Computed values

Compound  Symmetry  System  Theory  Result
ScRbS2  R-3m  on the lattice of RbYS2  PET-OMAD-S (machine-learned potential)  lowest optical phonon at the zone centre (negative if imaginary) 67.93 cm⁻¹
FeLiGe2O6  C2/c  at 300 K  r²SCAN+U  lattice thermal conductivity within one 100 nm grain (a) 3.2 W/(m K); lattice thermal conductivity within one 100 nm grain (b) 3.1 W/(m K); lattice thermal conductivity within one 100 nm grain (c) 5.8 W/(m K)
Mn2BaAs2O  P4/mmm  spins parallel  AM05  density of states within about 0.4 eV of the Fermi level 0.569 states/eV per atom; spin polarisation near the Fermi level -30.21 %; largest spin moment on one atom 2.752 μB
Be13Gd (1 1 1) surface  Fm-3c  terminated by a half-occupied layer of Be, with a half-occupied layer of Be, a half-occupied layer of Be and 3 Be beneath  DFT (r2SCAN)  moment within spheres of topmost atoms (Gd) 7.14 μB
ZnCaGe  P6_3/mmc  -  PET-OMAD-S (machine-learned potential)  volume 20.9 Å³ per atom
Sr4Th8Sn3Bi4Sb5  P3m1  -  r²SCAN+rVV10  calculated band gap 0.00 eV
La3Pt2Ag2Ge4  Immm  -  DFT (r2SCAN)  states at the Fermi level per eV per atom of its element (La 5d) 0.78; states at the Fermi level per eV per atom of its element (La 4f) 0.10; states at the Fermi level per eV per atom of its element (Pt 5d) 0.34; states at the Fermi level per eV per atom of its element (Ag 4d) 0.10; states at the Fermi level per eV per atom of its element (Ge 4s) 0.022; states at the Fermi level per eV per atom of its element (Ge 4p) 0.58
AgCuCl6  R-3  -  DFT-LDA  bulk modulus 35 GPa